{"formula": "KTl(HF2)2", "sg": "I422", "xc": "r2SCAN shifted to the HSE06 gap", "real part of the refractive index at 589 nm with the electric field perpendicular to c": 1.60, "refractive index along the c axis at 589 nm": 1.59}
{"formula": "Fr2LiGa3F12", "sg": "R-3m", "xc": "r2SCAN shifted to the HSE06 gap", "real part of the refractive index at 589 nm with the electric field perpendicular to c": 1.50, "refractive index along the c axis at 589 nm": 1.51}
{"formula": "BaCaCuF7", "sg": "P21/c", "xc": "r2SCAN shifted to the HSE06 gap", "refractive index n at 18° from [100] (λ = 589 nm)": 1.61, "refractive index n_b at 589 nm": 1.63, "refractive index n for 589 nm light polarised at 21° to the c axis": 1.65}
{"formula": "Pd4Au5", "sg": "C2/m", "xc": "r2SCAN", "remark": "doubtful", "real part of the complex refractive index at 589 nm": 2.239}
{"formula": "CsRb2PbBr5", "sg": "Immm", "xc": "r2SCAN+rVV10 shifted to the HSE06 gap", "n_a(589 nm)": 1.96, "refractive index n_b at 589 nm": 1.82, "refractive index along the c axis at 589 nm": 1.84}
{"formula": "MgCd2Cl6", "sg": "C2/m", "xc": "r2SCAN+rVV10 shifted to the HSE06 gap", "refractive index n at 38° from [100] (λ = 589 nm)": 1.80, "refractive index n_b at 589 nm": 1.84, "refractive index n for 589 nm light polarised at 48° to the c axis": 1.85}
{"formula": "La(CN2)F", "sg": "Cmcm", "xc": "r2SCAN shifted to the HSE06 gap", "n_a(589 nm)": 1.85, "refractive index n_b at 589 nm": 2.32, "refractive index along the c axis at 589 nm": 1.95}
{"formula": "BaSr2Fe2O6", "sg": "I4/mmm", "xc": "r2SCAN+U shifted to the HSE06 gap", "real part of the refractive index at 589 nm with the electric field perpendicular to c": 2.13, "refractive index along the c axis at 589 nm": 2.08}
{"formula": "RbMgNpTe3", "sg": "Cmcm", "xc": "r2SCAN+rVV10 shifted to the HSE06 gap", "n_a(589 nm)": 3.31, "refractive index n_b at 589 nm": 2.47, "refractive index along the c axis at 589 nm": 2.70}
{"formula": "Li2UNbO6", "sg": "P21/c", "xc": "r2SCAN+U shifted to the HSE06 gap", "refractive index n at 8° from [100] (λ = 589 nm)": 2.20, "refractive index at 589 nm for light polarized nearly perpendicular to the ab plane": 2.22, "refractive index n_b at 589 nm": 2.23}
{"formula": "NaClF4", "sg": "I-4m2", "xc": "r2SCAN shifted to the HSE06 gap", "real part of the refractive index at 589 nm with the electric field perpendicular to c": 1.80, "refractive index along the c axis at 589 nm": 1.31}
{"formula": "FePdPt2O6", "sg": "Cmmm", "xc": "r2SCAN+U shifted to the HSE06 gap", "n_a(589 nm)": 3.01, "refractive index n_b at 589 nm": 3.09, "refractive index along the c axis at 589 nm": 3.35}
{"formula": "LiCaBi", "sg": "P-62m", "xc": "r2SCAN shifted to the HSE06 gap+SOC", "real part of the refractive index at 589 nm with the electric field perpendicular to c": 4.58, "refractive index along the c axis at 589 nm": 4.30}
{"formula": "C11H9N3O4", "sg": "P21/m", "xc": "r2SCAN+rVV10 shifted to the HSE06 gap", "refractive index n_b at 589 nm": 1.66, "refractive index n at 56° from [100] (λ = 589 nm)": 1.76, "refractive index n for 589 nm light polarised at 28° to the c axis": 1.96}
{"formula": "wadeite-type potassium tetrasilicate", "xc": "r2SCAN shifted to the HSE06 gap", "real part of the refractive index at 589 nm with the electric field perpendicular to c": 1.61, "refractive index along the c axis at 589 nm": 1.62, "measured": "K2Si4O9 (amorphous): refractive index 1.495 (at 589 nm)"}
{"formula": "C8H5FeNO2S", "sg": "P-1", "xc": "r2SCAN+rVV10 shifted to the HSE06 gap", "index of refraction at 589 nm along a principal axis tilted 41° from b": 1.74, "refractive index n at 31° from [100] (λ = 589 nm)": 1.89, "refractive index n for 589 nm light polarised at 39° to the c axis": 1.98}
{"formula": "V9O21(PO4)", "sg": "I-4", "xc": "r2SCAN shifted to the HSE06 gap", "real part of the refractive index at 589 nm with the electric field perpendicular to c": 2.82, "refractive index along the c axis at 589 nm": 3.06}
{"formula": "Na2CaTeS4", "sg": "Imma", "xc": "r2SCAN shifted to the HSE06 gap", "n_a(589 nm)": 3.64, "refractive index n_b at 589 nm": 3.10, "refractive index along the c axis at 589 nm": 3.33}
{"formula": "CaPtH3", "sg": "C2/c", "xc": "r2SCAN shifted to the HSE06 gap", "refractive index n at 5° from [100] (λ = 589 nm)": 3.18, "refractive index n_b at 589 nm": 3.44, "refractive index at 589 nm for light polarized nearly perpendicular to the ab plane": 3.79}
{"formula": "Cs4Au2BiSb", "sg": "Amm2", "xc": "r2SCAN+rVV10 shifted to the HSE06 gap", "n_a(589 nm)": 4.19, "refractive index n_b at 589 nm": 2.64, "refractive index along the c axis at 589 nm": 4.02}
{"formula": "Mg(NH3)2Cl2 (diamminemagnesium chloride)", "sg": "Imma", "xc": "r2SCAN+rVV10 shifted to the HSE06 gap", "n_a(589 nm)": 1.65, "refractive index n_b at 589 nm": 1.61, "refractive index along the c axis at 589 nm": 1.65}
{"formula": "CuSn(BO3)2", "sg": "P-1", "xc": "r2SCAN shifted to the HSE06 gap", "refractive index n for 589 nm light polarised at 50° to the c axis": 1.75, "refractive index n for 589 nm light polarised at 42° to the c axis": 1.83, "refractive index n at 23° from [100] (λ = 589 nm)": 1.90}
{"formula": "C11H10AuCl4N", "sg": "P-1", "xc": "r2SCAN+rVV10 shifted to the HSE06 gap", "refractive index n for 589 nm light polarised at 33° to the c axis": 1.64, "index of refraction at 589 nm along a principal axis tilted 42° from b": 2.21, "refractive index n at 43° from [100] (λ = 589 nm)": 2.34}
{"formula": "CsNiHfS3", "sg": "P-1", "xc": "r2SCAN shifted to the HSE06 gap", "refractive index n at 30° from [100] (λ = 589 nm)": 2.07, "index of refraction at 589 nm along a principal axis tilted 28° from b": 2.33, "refractive index n at 60° from [100] (λ = 589 nm)": 3.10}
{"formula": "Na5AuAs2", "sg": "R-3m", "xc": "r2SCAN shifted to the HSE06 gap", "real part of the refractive index at 589 nm with the electric field perpendicular to c": 2.89, "refractive index along the c axis at 589 nm": 5.16}
{"formula": "SnVO(PO4)", "sg": "P-1", "xc": "r2SCAN+U shifted to the HSE06 gap", "index of refraction at 589 nm for light polarized perpendicular to the ab-plane": 2.06, "refractive index n at 26° from [100] (λ = 589 nm)": 2.12, "index of refraction at 589 nm along a principal axis tilted 31° from b": 2.20}
{"formula": "CrZrNbO6", "sg": "P42nm", "xc": "r2SCAN+U shifted to the HSE06 gap", "real part of the refractive index at 589 nm with the electric field perpendicular to c": 2.25, "refractive index along the c axis at 589 nm": 2.37}
{"formula": "TiSn6F16", "sg": "C2/c", "xc": "r2SCAN+rVV10 shifted to the HSE06 gap", "refractive index n_b at 589 nm": 1.83, "refractive index n at 4° from [100] (λ = 589 nm)": 1.84, "refractive index at 589 nm for light polarized nearly perpendicular to the ab plane": 1.88}
{"formula": "FrCaAsO4", "sg": "P21/m", "xc": "r2SCAN shifted to the HSE06 gap", "refractive index n_b at 589 nm": 1.69, "refractive index n for 589 nm light polarised at 35° to the c axis": 1.69, "refractive index n at 17° from [100] (λ = 589 nm)": 1.72}
{"formula": "SrCa2PbCl8", "sg": "P2/m", "xc": "r2SCAN+rVV10 shifted to the HSE06 gap", "refractive index n for 589 nm light polarised at 17° to the c axis": 1.78, "refractive index n at 17° from [100] (λ = 589 nm)": 1.78, "refractive index n_b at 589 nm": 1.81}
{"formula": "NaCuCl4", "sg": "P21/c", "xc": "r2SCAN+rVV10 shifted to the HSE06 gap", "refractive index n for 589 nm light polarised at 14° to the c axis": 2.59, "refractive index n_b at 589 nm": 2.70, "refractive index n at 41° from [100] (λ = 589 nm)": 4.17}
{"formula": "Sc2(SO4)3 (scandium sulphate)", "sg": "R-3c", "xc": "r2SCAN shifted to the HSE06 gap", "real part of the refractive index at 589 nm with the electric field perpendicular to c": 1.61, "refractive index along the c axis at 589 nm": 1.60}